[r2SCAN+SOC] Y2OS2 (space group P21/c), conduction-band electrons: Seebeck coefficient at 900 K (doping 1e+18 per cm³) = -792 μV/K, Seebeck coefficient at 900 K (doping 1e+19 per cm³) = -593 μV/K, Seebeck coefficient at 900 K (doping 1e+20 per cm³) = -395 μV/K, Seebeck coefficient at 900 K (doping 1e+21 per cm³) = -195 μV/K
[r2SCAN+SOC] Ge2ON2 (space group Cmc21), conduction-band electrons: Seebeck coefficient at 900 K (doping 1e+18 per cm³) = -493 μV/K, Seebeck coefficient at 900 K (doping 1e+19 per cm³) = -297 μV/K, Seebeck coefficient at 900 K (doping 1e+20 per cm³) = -125 μV/K
[HSE06+SOC] BaCaZnP2 (space group Cmc21), conduction-band electrons: Seebeck coefficient at 900 K (doping 1e+18 per cm³) = -542 μV/K, Seebeck coefficient at 900 K (doping 1e+19 per cm³) = -348 μV/K, Seebeck coefficient at 900 K (doping 1e+20 per cm³) = -168 μV/K, Seebeck coefficient at 900 K (doping 1e+21 per cm³) = -76 μV/K
[r2SCAN+SOC] ZnGa2Te4 (zinc gallium telluride) (space group P-42m), positive charge carriers (holes) (remark: The undoped crystal's own electrons and holes change the coefficient by 10 μV/K or more up to 10¹⁸ per cm³ at 900 K, and the second set's often at heavier doping and lower temperature too. Those values hang on the gap, and on giving electrons and holes the same relaxation time. r2SCAN usually makes a gap too narrow. HSE06 gives these bands a gap of 1.08 eV): Seebeck coefficient at 900 K (doping 1e+18 per cm³) = 242 μV/K, Seebeck coefficient at 900 K (doping 1e+19 per cm³) = 450 μV/K, Seebeck coefficient at 900 K (doping 1e+20 per cm³) = 268 μV/K, Seebeck coefficient at 900 K (doping 1e+21 per cm³) = 117 μV/K
[r2SCAN+SOC] Ti2GeO6 (space group Ibam), holes (remark: The holes are so heavy that they may hop rather than move in bands, which the calculation assumes): Seebeck coefficient at 900 K (doping 1e+18 per cm³) = 856 μV/K, Seebeck coefficient at 900 K (doping 1e+19 per cm³) = 657 μV/K, Seebeck coefficient at 900 K (doping 1e+20 per cm³) = 459 μV/K, Seebeck coefficient at 900 K (doping 1e+21 per cm³) = 261 μV/K
[HSE06+SOC] Ca2VN3 (space group C2/c), positive charge carriers (holes): Seebeck coefficient at 900 K (doping 1e+18 per cm³) = 767 μV/K, Seebeck coefficient at 900 K (doping 1e+19 per cm³) = 568 μV/K, Seebeck coefficient at 900 K (doping 1e+20 per cm³) = 371 μV/K, Seebeck coefficient at 900 K (doping 1e+21 per cm³) = 177 μV/K
[r2SCAN+SOC] Ag2HgSiSe3S (space group Cm), conduction-band electrons (remark: The undoped crystal's own electrons and holes change the coefficient by 10 μV/K or more up to 10¹⁸ per cm³ at 900 K, and the second set's often at heavier doping and lower temperature too. Those values hang on the gap, and on giving electrons and holes the same relaxation time. r2SCAN usually makes a gap too narrow. HSE06 gives these bands a gap of 1.21 eV): Seebeck coefficient at 900 K (doping 1e+18 per cm³) = -335 μV/K, Seebeck coefficient at 900 K (doping 1e+19 per cm³) = -262 μV/K, Seebeck coefficient at 900 K (doping 1e+20 per cm³) = -138 μV/K
[r2SCAN+SOC] Ba3GeO5 (space group P-43m), electrons: Seebeck coefficient at 900 K (doping 1e+18 per cm³) = -525 μV/K, Seebeck coefficient at 900 K (doping 1e+19 per cm³) = -328 μV/K, Seebeck coefficient at 900 K (doping 1e+20 per cm³) = -148 μV/K
[r2SCAN+SOC] Bi2MgTe4 (space group R-3m), conduction-band electrons (remark: The undoped crystal's own electrons and holes change the coefficient by 10 μV/K or more up to 10¹⁹ per cm³ at 600 K and up to 10¹⁹ at 900 K, and the second set's often at heavier doping and lower temperature too. Those values hang on the gap, and on giving electrons and holes the same relaxation time. r2SCAN usually makes a gap too narrow. HSE06 gives these bands a gap of 0.32 eV): Seebeck coefficient at 900 K (doping 1e+18 per cm³) = -66 μV/K, Seebeck coefficient at 900 K (doping 1e+19 per cm³) = -144 μV/K, Seebeck coefficient at 900 K (doping 1e+20 per cm³) = -164 μV/K
[r2SCAN+SOC] Mg2ScNbO6 (space group R3), positive charge carriers (holes): Seebeck coefficient at 900 K (doping 1e+18 per cm³) = 865 μV/K, Seebeck coefficient at 900 K (doping 1e+19 per cm³) = 667 μV/K, Seebeck coefficient at 900 K (doping 1e+20 per cm³) = 468 μV/K, Seebeck coefficient at 900 K (doping 1e+21 per cm³) = 273 μV/K
[HSE06+SOC] BaSr2GaO4F (space group I4/mcm), positive charge carriers (holes): Seebeck coefficient at 900 K (doping 1e+18 per cm³) = 823 μV/K, Seebeck coefficient at 900 K (doping 1e+19 per cm³) = 624 μV/K, Seebeck coefficient at 900 K (doping 1e+20 per cm³) = 426 μV/K, Seebeck coefficient at 900 K (doping 1e+21 per cm³) = 230 μV/K
[HSE06+SOC] β-selenious anhydride, positive charge carriers (holes): Seebeck coefficient at 900 K (doping 1e+18 per cm³) = 789 μV/K, Seebeck coefficient at 900 K (doping 1e+19 per cm³) = 590 μV/K, Seebeck coefficient at 900 K (doping 1e+20 per cm³) = 394 μV/K, Seebeck coefficient at 900 K (doping 1e+21 per cm³) = 208 μV/K
[HSE06+SOC] BaLaGaS4 (space group P21/m), conduction-band electrons: Seebeck coefficient at 900 K (doping 1e+18 per cm³) = -573 μV/K, Seebeck coefficient at 900 K (doping 1e+19 per cm³) = -376 μV/K, Seebeck coefficient at 900 K (doping 1e+20 per cm³) = -188 μV/K
[r2SCAN+SOC] cubic perovskite rubidium trifluorocadmate, positive charge carriers (holes): Seebeck coefficient at 900 K (doping 1e+18 per cm³) = 787 μV/K, Seebeck coefficient at 900 K (doping 1e+19 per cm³) = 588 μV/K, Seebeck coefficient at 900 K (doping 1e+20 per cm³) = 390 μV/K, Seebeck coefficient at 900 K (doping 1e+21 per cm³) = 191 μV/K
[HSE06+SOC] HfP2O6F2 (space group P-3m1), conduction-band electrons: Seebeck coefficient at 900 K (doping 1e+18 per cm³) = -676 μV/K, Seebeck coefficient at 900 K (doping 1e+19 per cm³) = -478 μV/K, Seebeck coefficient at 900 K (doping 1e+20 per cm³) = -281 μV/K, Seebeck coefficient at 900 K (doping 1e+21 per cm³) = -100 μV/K
[HSE06] HoRh3C (space group Pm-3m), conduction-band electrons: Seebeck coefficient at 900 K (doping 1e+18 per cm³) = 36 μV/K, Seebeck coefficient at 900 K (doping 1e+19 per cm³) = 36 μV/K, Seebeck coefficient at 900 K (doping 1e+20 per cm³) = 28 μV/K, Seebeck coefficient at 900 K (doping 1e+21 per cm³) = -18 μV/K